Computed values

Crystal & Symmetry & Theory & Birefringence δ & RI & measured \\
\hline
monoclinic PbO (plumbous oxide) & P21/m & r²SCAN, of the electrons alone & 0.165 & 2.492 & PbO (litharge, P4/nmm): refractive index = 2.665; PbO (phase not stated): size of the birefringence = 0.13 \\